monoclinic Ge3Ta4V (C2/c, monoclinic) by HSE06 -> DOS within ~0.4 eV of EF 0.384 states/eV per atom
cubic CoNi (Pm-3m, cubic) by PBEsol+SOC -> magnetic moment per atom 1.14 μB per atom; vs measured: CoNi (Fm-3m): saturation moment per atom 1.2 μB (extrapolated to 0 K and infinite field, magnetic induction)
tetragonal Au6MgPt (I4/mmm, tetragonal) by r2SCAN -> ΔHf -0.24 eV/atom
Fm-3m Al(111) on I-42d AgAlTe2(110) by r²SCAN+rVV10 with HSE06 band edges (remark: this method failed a lab check: a barrier's change between two metals on one substrate) -> Ec − EF at the interface 1.03 eV, EF − Ev at the interface 0.93 eV
C2H3InO5 (I-42d) by r²SCAN+rVV10 -> bulk modulus K 39 GPa
MnAl2 (Fddd), (010) surface, 9.8 Å film by PBEsol+DMFT -> maximum PM-phase persistent d-shell moment 2.748 Bohr magnetons, largest instantaneous d-shell magnetic moment 3.051 Bohr magnetons
KCo2CrCl8 (R-3) by r²SCAN+U+rVV10 -> electron effective mass for density of states calculations 14 m_0, effective density of states at the conduction band edge at 300 K 1.3e+21 cm⁻³, spacing of the two lowest conduction bands in the spin channel of the CBM 0.00 eV, ΔE from CBM to opposite-spin CBM 1.28 eV, mh* 6.5 m_0, mh* (DOS) 7.1 m_0
tetragonal Al2Co3Mg (P4/mmm, tetragonal) by r2SCAN -> magnetic moment per atom 0.00 μB per atom
monoclinic Ba2IrO6Pb (C2/m, monoclinic) by r2SCAN -> average iridium spin moment with its induced spin polarisation included 2.85 Bohr magnetons
orthorhombic Ag2Au2BaMg4Sr (Amm2, orthorhombic) by MACE-MPA-0 (machine-learned potential) -> isotropic aggregate VS 1.638 km s⁻¹, Debye temperature from elastic constants 185.0 K
rhombohedral O8RbRhSe2 (R-3, rhombohedral) by r²SCAN with spin–orbit coupling -> spin-splitting energy ΔE (VB) 0.00 meV, coefficient α of the SOC-induced valence-band spin splitting 0.00 eV Å, conduction band spin-splitting energy 0.00 meV, CB spin-splitting coefficient α 0.00 eV Å
orthorhombic Au2Pt2Sr5 (Cmce, orthorhombic) by r2SCAN -> Sr 4d partial density of states at the Fermi level per eV per Sr atom 0.42, Pt 5d partial density of states at the Fermi level per eV per Pt atom 0.12, Au 5d partial density of states at the Fermi level per eV per Au atom 0.022
rhombohedral MoTi3 (R-3m, rhombohedral), double counting: fixed, bands: r2scan, kelvin: 600 by r²SCAN+DMFT at 600 K with a fixed double counting -> percentage of magnetic-ion-derived states at the poorer edge of the DMFT gap Eg, reported as 0 if Eg is zero or set by a wide band 0.00 %
YZrO3 (C2) by r2SCAN -> static dielectric constant 23.2
tetragonal ordered Al0.75Ga0.25N (P-4m2, tetragonal) by PBEsol -> lowest ω_opt(Γ) (< 0 if imaginary) 181.5 1/cm, isotropic average of the lattice thermal conductivity tensor at 300 K 115.4 W/(m·K), phonon thermal conductivity κph in the plane normal to c at 300 K 139.1 W/(m·K), c-axis lattice thermal conductivity at 300 K 68.04 W/(m·K), average lattice thermal conductivity of the isotopically pure crystal at 300 K 119.6 W/(m·K)
orthorhombic NiScSn2 (Cmcm, orthorhombic), Mössbauer signal from 119Sn nuclei by r2SCAN -> chemical isomer shift of tin relative to SnO2 or CaSnO3 1.89 mm/s, quadrupole splitting (QS) at the Sn site -1.38 mm/s, Sn-site Vzz 15.8 ×10²¹ V/m², asymmetry parameter of the electric field gradient at Sn 0.57